Computed values

With r²SCAN, we obtain for GaTaO4 (C2/m) an average QTAIM charge of Ga of 2.05 e, an average QTAIM charge of Ta of 2.99 e and an average QTAIM charge of O of -1.26 e.

With r²SCAN, we obtain for InGa3Al2As2Sb4 (P1) (+2% strain along [010], no Poisson relaxation) a strain energy of 3.616 meV atom⁻¹ and an axial stress under uniaxial loading (tensile positive) of 2.107 GPa.

Calculations on LaCuIn (P-62m) with r²SCAN yield a g(E_F) of 0.55 per eV per atom.

Calculations on CsLu2Cu3Se5 (Cmcm) with r2SCAN+rVV10 yield a shear elastic modulus of 34 GPa and a modulus of elasticity of 84 GPa.